Computed values

r2SCAN+rVV10 run on Tl4HgCl6 (P4/mnc) finished: Cl 3p-band center vs. VBM (occupied states) = -2.03 eV